First-principles data

Crystal & Symmetry & Method & Formation enthalpy [eV atom⁻¹] \\
\hline
tetragonal TaWMo$_{2}$ & P4/mmm & r²SCAN & -0.1 \\